First-principles data

ZrTa2B2C in Cmmm, No. 65 | r2SCAN | formation energy from the elements: -0.86 eV atom⁻¹
LaOs2Al2B in P4/mmm, No. 123 | r2SCAN | formation energy from the elements: -0.59 eV atom⁻¹
SrAu2Al2 in I4/mmm, No. 139 | r2SCAN | formation energy from the elements: -0.70 eV atom⁻¹
Li3Ta3Se4S2 in R3m, No. 160 | r2SCAN | formation energy from the elements: -1.23 eV atom⁻¹
CaNi4P3 in P4/mmm, No. 123 | r2SCAN | formation energy from the elements: -0.76 eV atom⁻¹
CsYS4 in P4/nbm, No. 125 | r2SCAN+rVV10 | formation energy from the elements: -1.47 eV atom⁻¹
NaTlF2 in P4/mmm | r2SCAN | formation energy from the elements: -2.28 eV atom⁻¹
cesium lithium chromate (CsLiCrO4) in I-4, No. 82 | r2SCAN | formation energy from the elements: -2.09 eV atom⁻¹
Ra2TiTcO6 in Fm-3m, No. 225 | r2SCAN+U | formation energy from the elements: -2.83 eV atom⁻¹
ScAuBe in P-62m, No. 189 | r2SCAN | formation energy from the elements: -0.50 eV atom⁻¹
ScTcB4 in Cmmm | r2SCAN | formation energy from the elements: -0.68 eV atom⁻¹
YRhBi in Pnma, No. 62 | r2SCAN | formation energy from the elements: -0.81 eV atom⁻¹